r²SCAN+rVV10 gives ZnBeTe2 in P-4m2 a conventional cell volume of 100.7 Å³ and a number of formula units Z of 1.
PBEsol gives In2GaBAs4 in I-4 a conventional cell volume of 357.8 Å³, a number of atoms in the cell of 16 and a volume per atom of 22.36 Å³.
LDA gives MgZnCl4 in No. 2 a conventional cell volume of 122.8 Å³ and a number of formula units Z of 1.
r²SCAN predicts that MoCoB in No. 189 has a conventional cell volume (Z = 3) of 91.80 Å³.
HSE06 gives Ag3AuSe2 in Cmme a conventional cell volume of 666.2 Å³ and a number of formula units Z of 4.
PBEsol predicts that vacancy-ordered double perovskite cesium tin(IV) bromide has a conventional cell volume of 1262 Å³ and a number of formula units Z of 4.
r²SCAN+U+rVV10 predicts that CrOF in No. 147 has a conventional cell volume of 192.6 Å³, a number of formula units Z of 6 and a volume per atom of 10.70 Å³.
PET-OMat-S (machine-learned potential) predicts that CsLaSn2S6 in No. 123 has a conventional cell volume of 259.0 Å³, a number of atoms in the cell of 10 and a volume per atom of 25.90 Å³.
PBEsol predicts that Ba2Mo3O8 in No. 12 has a conventional cell volume of 396.4 Å³, a number of atoms in the cell of 26 and a volume per atom of 15.24 Å³.
r²SCAN gives MnRu3Si8 in No. 12 a conventional cell volume of 657.6 Å³ and a number of atoms in the cell of 48.
r²SCAN gives Ge3C in P21/m a conventional cell volume (8 atoms) of 140.1 Å³.
TPSS predicts that cubic perovskite cesium lead tribromide has a conventional cell volume of 217.8 Å³ and a number of atoms in the cell of 5.
vdW-DF-cx predicts that PbSnSSe in No. 160 has a conventional cell volume (hexagonal axes, 12 atoms) of 322.8 Å³.
r²SCAN+rVV10 predicts that Na4MgWO6 in P-1 has a conventional cell volume (24 atoms) of 267.8 Å³.
PBE+D3(BJ) predicts that NaCl-type lanthanum monosulfide has a conventional cell volume of 196.5 Å³, a number of atoms in the cell of 8 and a volume per atom of 24.56 Å³.
r²SCAN predicts that samarium orthoaluminate perovskite has a conventional cell volume of 208.8 Å³ and a number of formula units Z of 4.
r²SCAN gives Ag2GaO3 in No. 193 a conventional cell volume of 305.0 Å³, a number of atoms in the cell of 24 and a volume per atom of 12.71 Å³.
PBEsol predicts that Hf2TiTc in Fm-3m has a conventional cell volume (16 atoms) of 285.3 Å³.
PBEsol gives V5CN4 in No. 166 a conventional cell volume (hexagonal axes, 30 atoms) of 255.3 Å³.
PBEsol predicts that cubic STO in No. 221 has a conventional cell volume of 58.97 Å³ and a number of formula units Z of 1.
r²SCAN+rVV10 gives titanium oxydifluoride in No. 74 a conventional cell volume of 169.8 Å³ and a number of atoms in the cell of 16.
PBE predicts that ScFeO3 in No. 148 has a conventional cell volume (hexagonal axes) of 333.7 Å³ and a number of atoms in the cell of 30.
PET-OMat-S (machine-learned potential) predicts that Fe3CoPtNi5 in No. 6 has a conventional cell volume (Z = 1) of 116.7 Å³.
LDA gives Rb2AgVS4 in Fddd a conventional cell volume (64 atoms) of 1623 Å³.